First-principles data

Q: What does DFT-r2SCAN give for LaCaAu2Ga2 [C2/m]?
A: The conventional cell volume is 272.9 Å³ and the number of formula units Z is 2.

Task: estimate the DFT-r2SCAN result for Pm2Pt4P3 [I-4m2].
Answer: conventional cell volume 327.1 Å³ and number of atoms in the cell 18

Q: What does DFT-r2SCAN give for titanite-type NaTiO(PO4)?
A: The conventional cell volume (32 atoms) is 360.6 Å³.

Task: estimate the PET-OMat-S (machine-learned potential) result for AgSn4 [I4/mmm].
Answer: conventional cell volume 257.9 Å³ and number of formula units Z 2

Task: estimate the r2SCAN-L result for ReGaSi [P4/nmm].
Answer: conventional cell volume (Z = 2) 82.34 Å³

Task: estimate the SevenNet-l3i5 (machine-learned potential) result for Mo3Co2Si3 [Cmcm].
Answer: conventional cell volume 420.1 Å³ and number of formula units Z 4

Q: What does PBE+D3(BJ) give for PbSnPBi [R3m]?
A: The conventional cell volume (hexagonal axes) is 447.2 Å³ and the number of formula units Z is 3.

Task: estimate the DFT-r2SCAN result for OsNbO2(PO4)2 [P-1].
Answer: conventional cell volume (14 atoms) 172.8 Å³

Q: What does PET-OMAD-S (machine-learned potential) give for Ta3N5 [Cmcm]?
A: The conventional cell volume (32 atoms) is 405.6 Å³.

Task: estimate the DFT (LDA) result for In4PAs2Sb [Pmm2].
Answer: conventional cell volume 226.7 Å³ and number of formula units Z 1

Task: estimate the DFT-PBEsol result for HfTi2Pt4Sb4 [Ama2].
Answer: conventional cell volume (44 atoms) 945.1 Å³

Q: What does r2SCAN+rVV10 give for CuPd(CN)4 [Cmcm]?
A: The conventional cell volume is 640.8 Å³, the number of formula units Z is 4 and the volume per atom is 16.02 Å³.

Q: What does r2SCAN+U give for Cd2CoO4 [Fddd]?
A: The conventional cell volume is 747.0 Å³ and the number of atoms in the cell is 56.

Q: What does DFT-PBEsol give for CaMgGe2Al [I-4m2]?
A: The conventional cell volume is 207.5 Å³, the number of atoms in the cell is 10 and the volume per atom is 20.75 Å³.

Task: estimate the SevenNet-l3i5 (machine-learned potential) result for CaCu3O4 [Pm-3n].
Answer: conventional cell volume (16 atoms) 175.0 Å³ and volume per atom 10.94 Å³

Task: estimate the DFT-r2SCAN result for CoRhNi6Cu6 [Pm].
Answer: conventional cell volume 157.7 Å³, number of formula units Z 1 and volume per atom 11.27 Å³

Q: What does DFT-PBE give for SnCd2Se2Te [Immm]?
A: The conventional cell volume is 324.4 Å³, the number of formula units Z is 2 and the volume per atom is 27.03 Å³.

Q: What does r2SCAN+rVV10 give for SiSe [C2/m]?
A: The conventional cell volume is 209.7 Å³, the number of formula units Z is 4 and the volume per atom is 26.21 Å³.

Q: What does DFT-PBEsol give for MoWIr2Co4 [Amm2]?
A: The conventional cell volume is 197.5 Å³ and the number of formula units Z is 2.

Task: estimate the r2SCAN+rVV10 result for K2TlSmI6 [R3].
Answer: conventional cell volume (hexagonal axes, Z = 3) 1389 Å³

Q: What does rev-vdW-DF2 give for AuBr [P4_2/ncm]?
A: The conventional cell volume is 222.2 Å³ and the number of formula units Z is 4.

Task: estimate the DFT-PBEsol result for CaTaNO2 [P4mm].
Answer: conventional cell volume 64.89 Å³ and number of atoms in the cell 5

Task: estimate the OFR2 result for PtAg3 [Pm-3m].
Answer: conventional cell volume (4 atoms) 64.91 Å³

Q: What does DFT-r2SCAN give for Ru4AgGa5 [P4/mmm]?
A: The conventional cell volume is 140.7 Å³ and the number of atoms in the cell is 10.